[DFT-r2SCAN] gold copper antimonide (AuCuSb2) in Amm2, no. 38: unit cell volume = 185.7 Å³, number of formula units Z = 2
[PET-OMat-S (machine-learned potential)] Ti-Rh-Ag compound TiRhAg in C2/c, no. 15: cell volume V (Z = 4) = 190.1 Å³